Calculated properties

W3Ge (space group P4/nmm), (001) surface / r2SCAN meta-GGA / surface energy: 1.21 J/m²
NaB₆ (100) surface (space group Pm3̄m) / r2SCAN meta-GGA / surface energy: 1.51 J/m²
RbHCl2 (space group I4/mcm), (312) surface / r2SCAN meta-GGA / surface energy: 0.16 J/m²
ordered Rb₀.₅K₀.₂₅Na₀.₂₅CaI₃ (001) surface (space group C2/m) / r2SCAN+rVV10 / surface energy: 0.21 J/m²
Ca₄LaBiTa₂O₁₂ (001) surface (space group P1) / r2SCAN meta-GGA / surface energy: 1.21 J/m²
L12 AuCu3 (space group Pm-3m), (311) surface, 6.7 Å film / r2SCAN+SOC (remark: doubtful: it includes the strain energy of another functional's geometry) / surface energy: 1.62 J/m²
BeZnSi₂P₄ (110) surface (space group I4̄2m) / r2SCAN meta-GGA (remark: may be polar) / surface energy: 1.20 J/m²
CaAu2Ga8 (space group I4/mmm), (116) surface / DFT (PBEsol) / surface energy: 0.82 J/m²